[DFT (r2SCAN)] tetragonal Bi2GaIn (#115), on the lattice of InGaSb2: mean distance to the nearest neighbour = 2.718 Å, mean distance from the Bi site to its 4 nearest neighbours = 2.750 Å
[DFT (r2SCAN)] monoclinic Co2Sc5 (#15), (001) face, 6.3 Å film: mean distance to the nearest neighbour = 2.403 Å, distance between the film's outermost nuclei = 5.066 Å, shortest distance between two atoms = 2.325 Å